DFT results

NiSbBO5 in C2/c
functional: r2SCAN+U
electron density of states mass: 20 m_e
effective density of conduction states at 300 K: 2.3e+21 per cm³
distance to the next conduction band of its spin: 0.01 eV
hole mass: 2.5 m_e
hole density of states mass: 2.6 m_e
effective density of valence states at 300 K: 1e+20 per cm³

Cu1 Ru1 Sn1 Zn1 in #216
functional: MACE-MPA-0 (machine-learned potential)
lowest optical phonon at the zone centre (negative if imaginary): 119.8 cm⁻¹